Simulation summary

Compound, Symmetry, Method, Result
CsMg2Pb2As3, Pmmm, PET-MAD-S 1.6 (machine-learned potential), cell volume (8 atoms) 254.1 Å³
CuSi, Pm-3m, PET-OMAD-S (machine-learned potential), volume of the unit cell (Z = 1) 25.88 Å³
K4MnRu4(CO3)8·8H2O, P-1, r2SCAN+U+rVV10, unit cell volume (65 atoms) 703.3 Å³
SiSn, Pmm2, PET-OMat-S (machine-learned potential), cell volume V 222.6 Å³; number of formula units Z 4
Nb2MoB2, P4/mbm, DFT (r2SCAN), cell volume V (Z = 2) 122.3 Å³
Hf4InAl, Cmmm, GAM, volume of the conventional unit cell (12 atoms) 254.1 Å³
Sc2NiIn, P4/mmm, AM05, conventional cell volume 74.04 Å³; number of atoms in the cell 4; volume per atom 18.51 Å³
LaIr2Si2, I4/mmm, DFT (r2SCAN), volume of the conventional unit cell (10 atoms) 176.5 Å³; volume per atom 17.65 Å³